{"formula": "Fe2NiRuP2", "sg": "Pmc21", "xc": "r²SCAN", "elastic constant (C11) [GPa]": 348, "elastic constant (C12) [GPa]": 161, "elastic constant (C13) [GPa]": 174, "elastic constant (C22) [GPa]": 401, "elastic constant (C23) [GPa]": 146, "elastic constant (C33) [GPa]": 283}